With PET-OMAD-S (machine-learned potential), we obtain for trigonal VTiSiC3 [P3m1, trigonal] (remark: without LO-TO splitting) a highest Γ-point phonon frequency of 779 1/cm.